Calculated properties

Compound	Space group	Functional	Incompressibility [GPa]
Ba4FeRuO8	Cmmm	r2SCAN+U	108
V4CAs2	Pbam, orthorhombic	DFT-r2SCAN	156
RbCu4S3	P4/mmm, tetragonal	DFT-r2SCAN	51
Au9CdIn2	P-3m1	DFT-HSE06	125